DFT results

| crystal | space group | case | theory | remark | result | observed |
|---|---|---|---|---|---|---|
| Ga₄Ti₂Y | I4/mmm, tetragonal | - | r²SCAN | - | minimum Ga–Ga interatomic distance 2.60 Å; minimum Ti–Ti interatomic distance 2.76 Å; closest Y–Ga contact distance 2.89 Å | - |
| BiY₄Sb₂Se | P2/m, monoclinic | - | r2SCAN+rVV10 | - | (ρλ)_max (worst transport axis) 29.8 ×10⁻¹⁶ Ω m² | - |
| Ga₃CuSr₂(100) surface | Fmmm, orthorhombic | - | r²SCAN | - | surface energy γ 0.90 J/m^2 | - |
| TaNb2Ge6 | C222 | - | r²SCAN | - | bandgap calculated with spin–orbit coupling (SOC) 0.00 eV | - |
| Ti6OS2 | C2/m | - | r²SCAN | - | unscreened plasma frequency 2.25 eV; RMS Fermi velocity 2.41 ×10⁵ m/s; resistivity–mean free path product (ρλ) 25.7 ×10⁻¹⁶ Ω m²; minimum plasma energy ħω_p 2.20 eV; max. plasma freq. 2.32 eV; best-axis ρλ 23.9 ×10⁻¹⁶ Ω m² | - |
| PdMgLa | P6̄2m, hexagonal | - | r²SCAN | - | La-projected ⟨ωph⟩ 85 1/cm; Mg-projected ⟨ωph⟩ 205 1/cm; Pd-projected ⟨ωph⟩ 80 1/cm | - |
| RbCaZnF6 | Imma | - | HSE | - | calculated direct band gap 1.90 eV | - |
| Y3InC3 | Pmma | - | r²SCAN | - | (ρλ)_max (worst transport axis) 45.7 ×10⁻¹⁶ Ω m² | - |
| cubic Rh₂CuO₄ | - | - | r²SCAN | - | Curie point Tc 203 K; magnetic transition temperature (MFA) 230 K; Curie-Weiss temperature θCW 230 K; magnon band width 160 meV | Rh2CuO4 (tetragonally distorted spinel, I41/amd): Curie-Weiss temperature = -70 K |
| FeCo4Ni7 | P-1 | - | r²SCAN | - | minimum Co–Co interatomic distance 2.43 Å; closest Co–Ni contact distance 2.43 Å; minimum Ni–Ni interatomic distance 2.44 Å; closest Fe–Ni contact distance 2.46 Å | - |
| MnMgBr₄ | P2/m, monoclinic | - | r2SCAN+U+rVV10 | - | Mn 3d orbital occupancy per atom 5.2; mean energy of the filled manganese 3d states measured from the valence band edge -3.19 eV; Br 4p orbital occupancy per atom 5.6; mean energy of the filled bromine 4p states measured from the valence band edge -2.17 eV | - |
| ZrTiMn4 | F-43m | - | mBEEF | doubtful | net spin moment 0.78 μB/atom | - |
| Al₇ZnEu₂ | P4mm, tetragonal | - | r²SCAN | - | Al 3p orbital occupancy per atom 2.2; aluminum 3p band centre (filled states only, Fermi level at zero) -3.32 eV | - |
| Mn₂SiO₃(OH)₂·H₂O | Pca2₁, orthorhombic | - | HSE | - | largest sphere-integrated Mn moment magnitude 4.23 μB | - |
| TiSrSiO₅ | C2/c, monoclinic | N_O, crystallographic site 8f, atomic coordinates (0.19, 0.43, 0.9) | r2SCAN with HSE06 band edges | further charges may be stable | zero-phonon line energy E_ZPL for capture of an electron by the defect with charge 0 2.41 eV; structural relaxation energy after a defect of charge 0 captures an electron 1.41 eV; mean phonon energy Eph for capture of an electron by the 0 charge state 65 meV; lower bound on the Huang–Rhys factor S for electron capture in charge state 0 21.6; classical barrier height Eb for radiationless electron capture at defect charge 0 0.18 eV; free-to-bound emission peak (radiative electron capture, initial q = 0) 1.00 eV | - |
| AlAgCu | P2₁/m, monoclinic | - | r²SCAN | - | ε2 at 3 eV excluding the intraband (Drude) term 16; ε2 at 5 eV excluding the intraband (Drude) term 4.3 | - |